Computed values

[r²SCAN+U] orthorhombic BiMn2O5 (Pbam): one-dimensional rms displacement of Bi atoms at 298 K = 0.071 Å, one-dimensional rms displacement of Mn atoms at 298 K = 0.061 Å, one-dimensional rms displacement of O atoms at 298 K = 0.078 Å
[HSE06] Ta2PdS6 (C2/m), F on S's site, site 4i at 0.34 0 0.46: (0/+1) CTL above the VBM = 0.29 eV, donor ionization energy (0/+1) = 0.02 eV
[r²SCAN+rVV10 with HSE06 band edges] PtTeS on HfS2 (remark: this method failed a lab check: barrier for holes): VBM of HfS2 relative to PtTeS = -0.389 eV
[r2SCAN] monoclinic Sc6Ge2BiSe3 (C2/m): interband contribution to ε_2 at 3 eV = 11, interband contribution to ε_2 at 5 eV = 8.3